DFT results

At the DFT (PBEsol) level, Cs2NiPdCoS4 (space group C2/m) (remark: another spin order may be lower) shows a net magnetic moment of 1.00 μB per formula unit.
At the r2SCAN meta-GGA level, PbGe2O6 (space group P-31m) shows a magnetic moment of 0.00 μB/formula unit.
According to DFT (PBE), Ti4CoBi2 (space group I4/mcm) has a total magnetic moment of 0.00 μB per formula unit.
According to DFT-LDA, Rh2Fe3 (space group I4/mmm) has a total spin moment of 10.62 μB/formula unit.